Simulation summary

r2SCAN+rVV10 predicts that Mg(ClO4)2·2H2O in C2/m, monoclinic has a unit cell volume (34 atoms) of 356.7 Å³.
LDA predicts that GeSi5C2 in Pmm2, orthorhombic has a unit cell volume of 115.1 Å³, a number of atoms in the cell of 8 and a volume per atom of 14.39 Å³.
PBE0 gives InAl2AsSb2 in P3m1 a cell volume (Z = 1) of 173.3 Å³ and a volume per atom of 28.89 Å³.
r²SCAN predicts that Sn3S2Se in Cmcm, orthorhombic has a cell volume (Z = 4) of 630.6 Å³.